Simulation summary

crystal  space group  theory  result
CsNa2FeAs2  C2/m  r2SCAN  unit cell volume (Z = 4) 672.5 Å³
Mn2NiGe  P4/mmm  r²SCAN+rVV10  conventional cell volume (Z = 1) 52.38 Å³
Mn3Ni2  P4/mmm  r2SCAN  unit cell volume 129.3 Å³; number of formula units Z 2
CsHgHF6  Cm  r2SCAN  unit cell volume 294.8 Å³; number of atoms in the cell 18
B20 CoSi  P2_13  r²SCAN+rVV10  conventional cell volume 83.76 Å³; number of atoms in the cell 8; volume per atom 10.47 Å³
GaP  C2/m  r2SCAN  unit-cell volume (Z = 4) 162.7 Å³; volume per atom 20.34 Å³
Mg2NiP2  P3  r²SCAN+rVV10  cell volume 1312 Å³; number of formula units Z 15
V2Se3  Cm  r2SCAN  volume of the unit cell (20 atoms) 379.5 Å³
In4ScAlN6  P3m1  PBEsol  cell volume V 172.9 Å³; number of atoms in the cell 12; volume per atom 14.41 Å³
Bi4O3Te3  R3m  rev-vdW-DF2  unit cell volume (hexagonal axes, 30 atoms) 729.4 Å³; volume per atom 24.31 Å³
Cs2MgH4  I4/mmm  PBEsol+SOC  conventional cell volume 261.8 Å³; number of atoms in the cell 14
Y2ZnGa  P4/mmm  r2SCAN  conventional cell volume 90.61 Å³; number of atoms in the cell 4; volume per atom 22.65 Å³
MgPb5  R-3  r2SCAN  unit cell volume (hexagonal axes, Z = 9) 1616 Å³
Pb2YSbO6  P2_1/c  r2SCAN  cell volume 286.6 Å³; number of atoms in the cell 20
Ca5Pt4  C2/m  SevenNet-0 (machine-learned potential)  unit cell volume 438.5 Å³; number of formula units Z 2; volume per atom 24.36 Å³
BaMgC2N4  P2/m  HSE06  conventional cell volume 119.8 Å³; number of formula units Z 1